Within DFT (r2SCAN), UPu4O10 (I4/m) is found to have a magnetic moment per formula unit of 18.0 μB. TaAs2S2 (R3m) was studied in r2SCAN+D3, where its total spin moment per formula unit equals 0.00 μB. Within r2SCAN+U+rVV10, KCu2PdBr8 (P-1) is found to have a total magnetic moment per formula unit of 0.00 μB. Within r2SCAN+rVV10, Mg(SO3F)2·2H2O (P21/c) is found to have a net moment of 0.00 μB/formula unit.